Calculated properties

| Compound | Symmetry | System | Method | Remark | Result |
|---|---|---|---|---|---|
| Hf0.733Zn0.267Rh | Pm-3m | disordered solid solution | r2SCAN | The cell didn't keep the structure that is given, since it was strained by 7%, so its values are those of a distorted form | enthalpy of mixing -105.2 meV atom⁻¹; alloy interaction parameter -1.075 eV per shared site; theoretical density 12.87 g/cm3; relative volume deviation from Vegard's law 1.4 % |
| Ti0.359Zr0.641S2 | P-3m1 | disordered solid solution | r2SCAN+rVV10 | - | enthalpy of mixing 17.7 meV atom⁻¹; alloy interaction parameter 0.230 eV per shared site; theoretical density 3.58 g/cm3; relative volume deviation from Vegard's law 0.3 % |
| MgGe0.25Si0.75As2 | I-42d | random alloy | r2SCAN | - | enthalpy of mixing 0.4 meV atom⁻¹; alloy interaction parameter 0.009 eV per shared site; theoretical density 3.74 g/cm3; relative volume deviation from Vegard's law 0.0 % |
| WMoC (W fraction 0.5) | P-6m2 | disordered solid solution | r2SCAN | - | enthalpy of mixing 1.0 meV atom⁻¹; alloy interaction parameter 0.008 eV per shared site; theoretical density 12.15 g/cm3; relative volume deviation from Vegard's law 0.0 % |
| GdTi0.375Al0.625O3 | Pnma | random alloy | r2SCAN+U | - | enthalpy of mixing 18.8 meV atom⁻¹; alloy interaction parameter 0.400 eV per shared site; spin magnetisation per atom 1.32 μB/atom; theoretical density 7.26 g/cm3; relative volume deviation from Vegard's law 0.6 % |
| Ru0.733Fe0.267Si | Pm-3m | random alloy | r2SCAN | - | enthalpy of mixing 36.9 meV atom⁻¹; alloy interaction parameter 0.377 eV per shared site; theoretical density 8.20 g/cm3; relative volume deviation from Vegard's law 1.0 % |
| (Co0.75Pd0.25)2MnAl | Fm-3m | disordered solid solution | r2SCAN | - | enthalpy of mixing -0.7 meV atom⁻¹; alloy interaction parameter -0.007 eV per shared site; spin magnetisation per atom 1.17 μB/atom; theoretical density 7.57 g/cm3; relative volume deviation from Vegard's law 1.4 % |